Simulation summary

FeB-type TiSi in Pnma
functional: r²SCAN
mean ε2 of the transitions between bands from 800 to 2500 nm: 39.9
mean absorption of a small sphere in water from 700 to 1350 nm: 5.2 μm² per μm³
mean absorption of a small sphere in water from 400 to 700 nm: 15.4 μm² per μm³